Simulation summary

- lakargiite (calcium zirconate): hybrid DFT (HSE06) calculated VBM–CBM gap 5.66 eV
- C12H16BrNO3 (P-1, No. 2): r2SCAN+rVV10 modulus of the bromine nuclear quadrupole coupling e²Qq/h 534 MHz, position of the highest-frequency peak in the bromine NQR spectrum 267 MHz
- La2Ir5Ga4 (Fmmm, No. 69): DFT (r2SCAN) ωp 3.31 eV, Fermi velocity vF (rms) 4.30 ×10⁵ m/s, product of resistivity and mean free path 21.8 ×10⁻¹⁶ Ω m², minimum plasma energy ħω_p 2.03 eV, largest principal value of ωp 4.82 eV, product of resistivity and electron mean free path along the most favourable axis 11.8 ×10⁻¹⁶ Ω m²
- Al5O3N3 (Pmm2): hybrid DFT (HSE06) calculated lowest direct bandgap 5.18 eV
- Au4SnP10 (R3m, No. 160): DFT (r2SCAN) volume 19.6 A^3/atom
- BaSeF (C2/m, No. 12): r2SCAN and r2SCAN+rVV10 static εr 9.5
- RuRh3In4 (P4/mmm, No. 123): DFT (r2SCAN) ruthenium electric field gradient (Vzz) 2.97 ×10²¹ V/m², quadrupole asymmetry parameter for ruthenium 0.00, modulus of the ruthenium nuclear quadrupole coupling e²Qq/h 33.0 MHz, position of the highest-frequency peak in the ruthenium NQR spectrum 9.91 MHz
- TiAgAl2 (P4mm, No. 99): DFT (r2SCAN) volume 16.3 A^3/atom
- C10H24CdCl2N4S2 (P-1, No. 2): r2SCAN and r2SCAN+rVV10 high-frequency dielectric constant ε∞ 2.72, phonon contribution to the static permittivity 2.04, index of refraction (n) 1.65, double refraction 0.187, below-bandgap Fresnel reflectance 0.060, αel 38.3 Å³ per formula unit
- AgCuCdSiTe4 (I-4, No. 82): a search for surface states (r2SCAN) (remark: may differ on a face or cut of like energy) calculated extension of empty surface states into the gap from the conduction band edge 0.00 eV, calculated in-gap extent of occupied surface states above the bulk VBM 0.00 eV, calculated energy range of the band gap covered by surface states 0.00 eV
- V3GeN (Cmcm), +3.6% biaxial strain in the (001) plane, other dimensions held: DFT (r2SCAN) electronic DOS in a window of about ±0.2 eV centered on the Fermi energy 0.751 states/eV per atom, E_strained − E_unstrained 35.41 meV atom⁻¹, average of the two in-plane principal stresses (tension taken as positive) 12.56 GPa
- C9H9NNaO7PS (P-1, No. 2): hybrid DFT (HSE06) calculated Eg (monolayer) 2.91 eV
- ZrSn2Br8 (C2/m, No. 12): r2SCAN+rVV10 zirconium electric field gradient (Vzz) -8.78 ×10²¹ V/m², quadrupole asymmetry parameter for zirconium 0.26, modulus of the zirconium nuclear quadrupole coupling e²Qq/h 37.4 MHz, position of the highest-frequency peak in the zirconium NQR spectrum 11.1 MHz, tin electric field gradient (Vzz) -13.1 ×10²¹ V/m², quadrupole asymmetry parameter for tin 0.88
- Cs2InCrI6 (Fm-3m, No. 225), (110) surface plane, 8.3 Å thick film: HISS (remark: not the ground state) surface IP 6.48 eV
- NdOsSi3 (I4mm): DFT (r2SCAN) Fermi-level density of states 0.34 per eV per atom
- Au3Ag (I4/mmm, No. 139), (100) surface plane, 4.1 Å thick film: PET-MAD-S 1.6 (machine-learned potential) surface energy per unit area 1.04 J/m^2
- CuInSnS4 (Imma), electrons: HSE06 with spin–orbit coupling thermopower S with 1e+18 carriers/cm³ at 900 K -581 μV K⁻¹, thermopower S with 1e+19 carriers/cm³ at 900 K -387 μV K⁻¹, thermopower S with 1e+20 carriers/cm³ at 900 K -199 μV K⁻¹, thermopower S with 1e+21 carriers/cm³ at 900 K -63 μV K⁻¹
- Na2BaMg(PO4)2 (P-3, No. 147), free carriers (electrons): r2SCAN with spin–orbit coupling thermopower S with 1e+18 carriers/cm³ at 600 K -486 μV K⁻¹, thermopower S with 1e+19 carriers/cm³ at 600 K -290 μV K⁻¹, thermopower S with 1e+20 carriers/cm³ at 600 K -118 μV K⁻¹
- Ti3Nb3Au2 (R32): DFT (r2SCAN) average net Bader charge per Ti atom 1.13 e, average net Bader charge per Nb atom 0.27 e, average net Bader charge per Au atom -2.10 e
- NaLiCuH3 (P21/m, No. 11): r2SCAN shifted to the HSE06 gap E_onset (direct absorption, α = 1/μm) 3.70 eV, calculated absorption threshold measured from the band-gap energy 0.51 eV, E_onset (direct absorption, α = 10/μm) 3.71 eV, optical absorption coefficient for vertical transitions at a wavelength of 589 nm 0.00 per μm, theoretical maximum power conversion efficiency of a 0.5 μm thick solar cell from direct absorption 0.5 %
- Eu3IrO7 (Cmcm): DFT (r2SCAN) absolute value of the spin moment μS at the Eu site (SOC included) 5.98 μ_B, absolute value of the spin moment μS at the Ir site (SOC included) 0.82 μ_B, absolute value of the spin moment μS at the O site (SOC included) 0.18 μ_B, net spin magnetic moment including spin–orbit interaction 16.10 μB per formula unit
- MnCmO3 (Pnma, No. 62): r2SCAN+U energy above the convex hull 0.0 meV atom⁻¹, density 9.72 g/cm^3, total moment μ_tot 3 μB per formula unit, formation energy E_f calculated with spin–orbit coupling (SOC) -2.874 eV per atom
- MnCr2Co5 (Cmmm, No. 65): SevenNet-0 (machine-learned potential) compression modulus 173 GPa
- Bi2(SeO3)2(SeO4) (C2/c, No. 15): DFT (r2SCAN) Bader volume averaged over Bi sites 18.1 Å^3, Bader volume averaged over Se sites 13.0 Å^3, Bader volume averaged over O sites 15.0 Å^3
- ZrNi3Zn2 (P-3m1, No. 164): DFT (r2SCAN) E_form -0.32 eV per atom
- NdCoGe (P4/nmm, No. 129): DFT (r2SCAN) Re(ε) at 633 nm 4.3, imaginary permittivity ε″ at 633 nm 14
- CePa4O10 (I4/mmm, No. 139): DFT (r2SCAN) ρλ figure of merit along the worst transport axis 128 ×10⁻¹⁶ Ω m²
- Cs2RbGaO3 (C2/m, No. 12): DFT (r2SCAN) 5p-projected electron count per Cs site in the occupied bands 5.9, band center ε_5p − E_VBM of occupied Cs states -7.81 eV, 4p-projected electron count per Rb site in the occupied bands 6.0, band center ε_4p − E_VBM of occupied Rb states -10.41 eV, 4s-projected electron count per Ga site in the occupied bands 0.6, band center ε_4s − E_VBM of occupied Ga states -5.23 eV
- Cs2VBr4F2 (C2/m, No. 12): r2SCAN+U+rVV10 energy above the convex hull 32 meV atom⁻¹, density 4.27 g/cm^3
- LaMnInSe3 (Cmcm, No. 63): DFT (r2SCAN) molecular-field ordering temperature 164 K, TCW -229 K, magnon energy bandwidth 20 meV, speed of the fastest magnons 13 km s⁻¹
- AlTeI (Pnnm): DFT (r2SCAN) E_form -0.68 eV per atom
- Co3SnGe2 (P6/mmm, No. 191): DFT (r2SCAN) shear modulus 99.9 GPa, Young's modulus E 250 GPa, Poisson ratio 0.25, density 8.53 g/cm^3, bulk modulus (K) 168 GPa, universal anisotropy factor AU 0.08